{"formula": "Mo4IrRhCo2", "sg": "P4/mmm", "case": "1 + 1 superlattice", "xc": "PET-OMat-S (machine-learned potential)", "ΔH_f [eV atom⁻¹]": -0.09}
{"formula": "Zr4CuSb7", "sg": "P4bm", "xc": "DFT-r2SCAN", "ΔH_f [eV atom⁻¹]": -0.62}
{"formula": "Cs3Ag2PdBr9", "sg": "P-3m1", "xc": "r2SCAN+rVV10", "ΔH_f [eV atom⁻¹]": -1.13}
{"formula": "Nb4PTe4", "sg": "Pbam", "xc": "r2SCAN+rVV10", "ΔH_f [eV atom⁻¹]": -0.72}
{"formula": "ZnIn2SnN4", "sg": "Pmn21", "xc": "DFT-r2SCAN", "ΔH_f [eV atom⁻¹]": -0.09}
{"formula": "NbAs2", "sg": "C2/m", "xc": "LAK", "ΔH_f [eV atom⁻¹]": -0.51}
{"formula": "ScNi1.5Pd0.5Sn", "sg": "Fm-3m", "case": "random alloy", "xc": "DFT-r2SCAN", "ΔH_f [eV atom⁻¹]": -0.61}
{"formula": "InSiTe", "sg": "R-3m", "xc": "r2SCAN+rVV10", "ΔH_f [eV atom⁻¹]": -0.19}
{"formula": "YAu2Si2", "sg": "P4/nmm", "xc": "DFT-r2SCAN", "ΔH_f [eV atom⁻¹]": -0.55}
{"formula": "BiSbTe3", "sg": "P2/m", "xc": "r2SCAN+rVV10", "ΔH_f [eV atom⁻¹]": -0.20}
{"formula": "zirconium sesquioxide (Zr2O3)", "sg": "P-4m2", "xc": "DFT-r2SCAN", "ΔH_f [eV atom⁻¹]": -3.38}
{"formula": "Bi(SO3)F", "sg": "P21/m", "xc": "r2SCAN+rVV10", "ΔH_f [eV atom⁻¹]": -1.58}
{"formula": "C10H12Br2O4", "sg": "P21/c", "xc": "r2SCAN+rVV10", "ΔH_f [eV atom⁻¹]": -0.31}
{"formula": "Ta3PdAg", "sg": "I4mm", "xc": "DFT-r2SCAN", "ΔH_f [eV atom⁻¹]": -0.08}
{"formula": "LiCuTe", "sg": "P4/nmm", "xc": "r2SCAN+rVV10", "ΔH_f [eV atom⁻¹]": -0.59}
{"formula": "SrSnSO6", "sg": "P312", "xc": "DFT (LDA)", "remark": "doubtful: it includes the strain energy of another functional's geometry", "ΔH_f [eV atom⁻¹]": -2.05}